Simulation summary

Formula	Symmetry	Case	Functional	Result
beta-Si3N4	No. 176	oxygen interstitial adjacent to hafnium on the silicon site	HSE	total magnetic moment in charge state 0 0 μB; total magnetic moment in charge state -2 0 μB
plutonium iron carbide PuFeC2	No. 129	-	r²SCAN	magnitude of the Pu spin magnetic moment with spin-orbit coupling 3.76 μB; magnitude of the Fe spin magnetic moment with spin-orbit coupling 2.34 μB